r2SCAN+rVV10 with HSE06 band edges gives Cmcm InBr(110) on F-43m ScAuSn(110) a band offset VBM(InBr) − VBM(ScAuSn) of -0.89 eV and a band offset CBM(InBr) − CBM(ScAuSn) of 0.26 eV.

r2SCAN+rVV10 with HSE06 band edges gives the BeO (10-10)/LiBr (100) interface a band offset VBM(BeO) − VBM(LiBr) of -1.98 eV and a band offset CBM(BeO) − CBM(LiBr) of 1.48 eV.

r2SCAN+rVV10 with HSE06 band edges gives the Ba2ZrS4 (001)/ScTaO4 (010) interface a band offset VBM(Ba2ZrS4) − VBM(ScTaO4) of 2.19 eV and a band offset CBM(Ba2ZrS4) − CBM(ScTaO4) of -2.24 eV.

r2SCAN+rVV10 with HSE06 band edges predicts that the KPrO2 (10-14)/Sr2B2O5 (001) interface (remark: 4f levels left out) has a band offset VBM(KPrO2) − VBM(Sr2B2O5) of 0.90 eV and a band offset CBM(KPrO2) − CBM(Sr2B2O5) of -0.24 eV.

r2SCAN+rVV10 predicts that the AgAlTe2 (110)/CuInTe2 (110) interface (remark: not checked against measurements) has a band offset VBM(AgAlTe2) − VBM(CuInTe2) of -0.55 eV and a band offset CBM(AgAlTe2) − CBM(CuInTe2) of 0.74 eV.

r2SCAN+rVV10 with dielectric-dependent hybrid r2SCAN band edges gives I-42d AgInSe2(101) on I-42d AgGaTe2(101), fit 2 (remark: not checked against measurements) a band offset VBM(AgInSe2) − VBM(AgGaTe2) of -0.61 eV and a band offset CBM(AgInSe2) − CBM(AgGaTe2) of -0.72 eV.

r2SCAN+rVV10 with HSE06 band edges predicts that the V2Se9 (110)/LaBr3 (10-11) interface has a band offset VBM(V2Se9) − VBM(LaBr3) of 1.54 eV and a band offset CBM(V2Se9) − CBM(LaBr3) of -1.33 eV.

r2SCAN+rVV10 with HSE06 band edges predicts that the TiPtGe (110)/cubic CsPbBr3 (110) interface has a band offset VBM(TiPtGe) − VBM(CsPbBr3) of -0.40 eV.

r2SCAN+rVV10 with dielectric-dependent hybrid r2SCAN band edges gives I-42d ZnGeAs2(110) on P-4m2 InGaAs2(112) [zincblende (110)], fit 2 (remark: not checked against measurements) a band offset VBM(ZnGeAs2) − VBM(InGaAs2) of 0.03 eV and a band offset CBM(ZnGeAs2) − CBM(InGaAs2) of 0.42 eV.

r2SCAN+rVV10 with HSE06 band edges gives the Cs2ZrCl6 (111)/Cs2TeCl6 (111) interface a band offset VBM(Cs2ZrCl6) − VBM(Cs2TeCl6) of -1.21 eV and a band offset CBM(Cs2ZrCl6) − CBM(Cs2TeCl6) of 0.521 eV.

r2SCAN+rVV10 with HSE06 band edges predicts that the Ge2As2Te5 (0001)/SrF2 (111) interface has a band offset VBM(Ge2As2Te5) − VBM(SrF2) of 4.64 eV and a band offset CBM(Ge2As2Te5) − CBM(SrF2) of -3.98 eV.

r2SCAN+rVV10 with HSE06 band edges gives Fm-3m CaS(100) on P-4m2 Si3Ge(110) [diamond structure (100)] a band offset VBM(CaS) − VBM(Si3Ge) of -2.31 eV and a band offset CBM(CaS) − CBM(Si3Ge) of 0.261 eV.

r2SCAN+rVV10 with HSE06 band edges gives R-3m CdCN2(11-20) on P63/mmc BaAgSb(0001) a band offset VBM(CdCN2) − VBM(BaAgSb) of -1.87 eV and a band offset CBM(CdCN2) − CBM(BaAgSb) of 1.37 eV.

r2SCAN+rVV10 with HSE06 band edges gives the RbDyS2 (10-11)/SnO2 (100) interface (remark: 4f levels left out) a band offset VBM(RbDyS2) − VBM(SnO2) of 2.38 eV and a band offset CBM(RbDyS2) − CBM(SnO2) of 2.67 eV.

r2SCAN+rVV10 with HSE06 band edges gives the MgGeAs2 (001)/ZnTe (100) interface (remark: not checked against measurements) a band offset VBM(MgGeAs2) − VBM(ZnTe) of -0.38 eV and a band offset CBM(MgGeAs2) − CBM(ZnTe) of -0.90 eV.

r2SCAN+rVV10 with HSE06 band edges gives I-42d CuInS2(103) on I-42d AgGaS2(103), fit 2 (remark: not checked against measurements) a band offset VBM(CuInS2) − VBM(AgGaS2) of 0.51 eV and a band offset CBM(CuInS2) − CBM(AgGaS2) of -0.57 eV.